[HSEsol] LiInGe2Se6 in Cc: calculated minimum direct band gap = 2.28 eV, calculated SOC-corrected band gap = 2.21 eV, D_calc = 4.54 g cm⁻³, ΔE vs. competing phases = 11 meV/atom